First-principles data

rhombohedral ZnNiAl4O8 (R3m) / r2SCAN+U / isochoric heat capacity (50 K): 14 J/(mol K) / isochoric heat capacity (100 K): 60 J/(mol K) / isochoric heat capacity (200 K): 167 J/(mol K) / isochoric heat capacity (298 K): 237 J/(mol K) / isochoric heat capacity (600 K): 314 J/(mol K) / isochoric heat capacity (1000 K): 336 J/(mol K)
hexagonal Mg3RuIr2Sn3 (P-62m) / r2SCAN / energy above hull: 49 meV/atom / cohesive energy: 4.26 eV/atom / states at Fermi level: 0.48 per eV per atom / unenhanced Sommerfeld coefficient: 10.08 mJ/(mol K²) / density: 9.47 g/cm³ / formation energy with spin-orbit coupling: -0.307 eV/atom
tetragonal Ni4FeGa5 (P4/mmm) / PBEsol+DMFT / electronic heat capacity coefficient γ: 13.14 mJ/(mol K²)
Ni5Rh2Pt2 (C2/m) / r2SCAN / energy above hull: 29 meV/atom / cohesive energy: 5.10 eV/atom / states at Fermi level: 0.95 per eV per atom / unenhanced Sommerfeld coefficient: 20.25 mJ/(mol K²) / density: 13.09 g/cm³ / formation energy with spin-orbit coupling: -0.043 eV/atom
orthorhombic ScPdGa (Pnma) / PBEsol+DMFT / electronic heat capacity coefficient γ: 3.195 mJ/(mol K²)
hexagonal HfBe5 (P6/mmm) / r2SCAN / vibrational entropy (50 K): 4.8 J/(mol K) / vibrational entropy (100 K): 17.4 J/(mol K) / vibrational entropy (200 K): 48.6 J/(mol K) / vibrational entropy (298 K): 82.8 J/(mol K) / vibrational entropy (600 K): 166.2 J/(mol K) / vibrational entropy (1000 K): 237.6 J/(mol K)
tetragonal La2RhPd3Ga4 (P-4m2) / r2SCAN / energy above hull: 9 meV/atom / cohesive energy: 4.57 eV/atom / states at Fermi level: 0.65 per eV per atom / unenhanced Sommerfeld coefficient: 15.4 mJ/(mol K²) / density: 8.42 g/cm³
hexagonal Fe3SnGe2 (P6/mmm) / r2SCAN / energy above hull: 95 meV/atom / cohesive energy: 4.12 eV/atom / states at Fermi level: 0.37 per eV per atom / unenhanced Sommerfeld coefficient: 5.28 mJ/(mol K²) / density: 7.62 g/cm³ / formation energy with spin-orbit coupling: 0.044 eV/atom
Ni2InGa (P63/mmc) / r2SCAN / energy above hull: 21 meV/atom / cohesive energy: 3.93 eV/atom / states at Fermi level: 0.43 per eV per atom / unenhanced Sommerfeld coefficient: 4.04 mJ/(mol K²) / density: 8.81 g/cm³
monoclinic La3GaSi (P21/m) / r2SCAN / energy above hull: 47 meV/atom / cohesive energy: 4.47 eV/atom / states at Fermi level: 0.54 per eV per atom / unenhanced Sommerfeld coefficient: 6.35 mJ/(mol K²) / density: 6.08 g/cm³
triclinic Mn5O9F (P1) / r2SCAN+U+rVV10 / vibrational entropy (50 K): 10 J/(mol K) / vibrational entropy (100 K): 40 J/(mol K) / vibrational entropy (200 K): 126 J/(mol K) / vibrational entropy (298 K): 216 J/(mol K) / vibrational entropy (600 K): 430 J/(mol K) / vibrational entropy (1000 K): 610 J/(mol K)
TiCr2Mn3 (P4/mmm) / r2SCAN / cohesive energy: 3.61 eV/atom / states at Fermi level: 0.65 per eV per atom / unenhanced Sommerfeld coefficient: 9.18 mJ/(mol K²) / density: 6.17 g/cm³
orthorhombic SrPdGa2Ge (Imm2) / r2SCAN / energy above hull: 31 meV/atom / cohesive energy: 3.70 eV/atom / states at Fermi level: 0.29 per eV per atom / unenhanced Sommerfeld coefficient: 3.45 mJ/(mol K²) / density: 6.73 g/cm³
rhombohedral Ba3Sr3NbO8 (R-3m) / r2SCAN / isochoric heat capacity (50 K): 92 J/(mol K) / isochoric heat capacity (100 K): 190 J/(mol K) / isochoric heat capacity (200 K): 292 J/(mol K) / isochoric heat capacity (298 K): 332 J/(mol K) / isochoric heat capacity (600 K): 362 J/(mol K) / isochoric heat capacity (1000 K): 369 J/(mol K)
zinc blende NiN / PBEsol+DMFT / electronic heat capacity coefficient γ: 5.208 mJ/(mol K²)
Ti6HfAl (P-6m2) / PBEsol+DMFT / electronic heat capacity coefficient γ: 21.176 mJ/(mol K²)